Simulation summary

Q: What does r²SCAN give for the Zr-Mn-Au compound ZrMnAu2 (P4/nmm)?
A: The enthalpy of formation is -0.49 eV/atom.